Calculated properties

Compound; Space group; System; Functional; Remark; Result
rhombohedral Cr2S3; R-3; -; DFT-r2SCAN; -; "elastic constant (C11) 150 GPa; elastic constant (C12) 37.8 GPa; elastic constant (C13) 41.6 GPa; elastic constant (C33) 121 GPa; elastic constant (C44) 63.0 GPa; elastic constant (C14) -2.3 GPa"
Cu2CdSnTe3Se; #8; at 300 K; r2SCAN+rVV10; -; "frequency below which heat is carried in 100 nm grains (50%) 37 cm-1; frequency below which heat is carried in 100 nm grains (90%) 83 cm-1"
amorphous Ge23As7Se39S31; -; -; r2SCAN+rVV10; a learned potential made the glass; "harmonic heat capacity (500 K) 0.385 J/(g K); harmonic heat capacity (600 K) 0.389 J/(g K)"
SrCu4TiO(PO4)4; #90; -; r2SCAN+U; -; "field gradient Vzz (Sr) 5.44 ×10²¹ V/m²; field gradient's asymmetry (Sr) 0.65; quadrupole coupling size (Sr) 40.1 MHz; highest NQR line (Sr) 6.45 MHz; field gradient Vzz (Cu) -13.4 ×10²¹ V/m²; field gradient's asymmetry (Cu) 0.04"
ScInBiO2 (scandium indium bismuth oxide); #107; +2.4% biaxial strain in the (001) plane, other dimensions held; DFT-HSE06; -; computed band gap 0.0 eV
Cs3Cd2MnBr9 (cesium cadmium manganese bromide); #164; -; r2SCAN+U+rVV10; -; volume 32 Å³ per atom
NiPt3Al8 intermetallic; #221; -; DFT-HSE06; doubtful; density of states within about 0.4 eV of the Fermi level 0.291 states/eV per atom
CoGa2Se4 (cobalt gallium selenide); #82; at 300 K; DFT-r2SCAN; -; "lattice thermal conductivity (a) 8.9 W/(m K); lattice thermal conductivity (b) 8.9 W/(m K); lattice thermal conductivity (c) 12 W/(m K)"
InSn3Te4 (indium tin telluride); #123; -; r2SCAN+rVV10; -; resistivity times mean free path along worst axis 95.6 ×10⁻¹⁶ Ω m²
Ga2TeSe2; #109; Se-on-Ga antisite defect; r2SCAN+rVV10 with HSE06 band edges; further charges may be stable; "unpaired electrons (charge 0) 1; unpaired electrons (charge -1) 0.00; unpaired electrons (charge -2) 1; unpaired electrons (charge -3) 0.00"
Fr3VCl6·4H2O; Immm; -; r2SCAN+U; -; formation energy -1.5 eV per atom
Zn2GaSbO6; #146; Mössbauer signal from 121Sb nuclei; DFT-r2SCAN; -; "isomer shift against InSb (Sb) 7.91 mm/s; quadrupole coupling (Sb) -0.21 mm/s; field gradient Vzz (Sb) 0.49 ×10²¹ V/m²; field gradient's asymmetry (Sb) 0.00"
Lu2PdAg intermetallic; #123; +1.5% uniaxial strain along [110]; WC; doubtful; "density of states within about 0.2 eV of the Fermi level 0.570 states/eV per atom; mean Fermi velocity 6.531 10⁵ m/s"
Y2TaB6 (yttrium tantalum boride); #191; -; DFT-r2SCAN; -; "shear modulus 178 GPa; Young's modulus 412 GPa; Poisson ratio 0.16; density 7.17 g/cm³; hydrostatic bulk modulus 201 GPa; universal anisotropy index 0.19"
Ag2CdZn3Ga2S8; #1; Li atom occupying a Zn lattice site, site 1a at 0.49 0.83 0.76, in the growth that favours it most; r2SCAN with HSE06 band edges; -; formation energy with Fermi level in mid gap -0.05 eV
InxGa1−xAs (x = 0.75)/InAs1−xPx (x = 0.625) heterojunction, coherently strained to (001)-oriented InP0.8125Sb0.1875; -; -; HSE06+SOC; -; "electron barrier from the first layer into the second 0.272 eV; hole barrier from the first layer into the second 0.224 eV; computed first layer's gap 0.377 eV; computed second layer's gap 0.874 eV"
LaMg3Rh; P21/m; -; DFT-r2SCAN; -; "states at the Fermi level per eV per atom of its element (La 5d) 0.73; states at the Fermi level per eV per atom of its element (La 4f) 0.082; states at the Fermi level per eV per atom of its element (Rh 4d) 0.28"
Zr8SnGe7O32; #82; -; DFT-HSE06; -; "density 6.14 g/cm³; energy above competing phases 17 meV/atom"
AgxCu1−xAlO2 (x = 0.367); #166; disordered solid solution; DFT-r2SCAN; -; "mean nearest neighbour distances (Ag–O) 2.05 Å; mean nearest neighbour distances (Cu–O) 1.90 Å"
zinc-blende HgSe; F-43m; -; r2SCAN+rVV10; -; net magnetic moment 0.0 μB per atom
Cu10Mn2Sb4S13; #121; -; DFT-r2SCAN; -; "electrons per atom (filled shells, Sb 5p) 2.7; electrons per atom (filled shells, S 3p) 4.8; band centre from the valence band top (filled shells, S 3p) -4.17 eV"
Cd3BeTe4; P-43m; Pr on Cd's site, in the growth that favours it most; r2SCAN+rVV10 with HSE06 band edges; -; formation energy with Fermi level in mid gap 1.64 eV
Fm-3m NbN(100) on Pm-3m RbAu(110); -; -; r2SCAN+rVV10 with HSE06 band edges; this method failed a lab check: a barrier's change between two metals on one substrate; "electron barrier -0.101 eV; hole barrier 0.281 eV"
NaPrO2 (sodium praseodymium oxide); #141; -; DFT-r2SCAN; -; "mean on site force constant (Na) 52 N/m; mean on site force constant (Pr) 221 N/m; mean on site force constant (O) 120 N/m"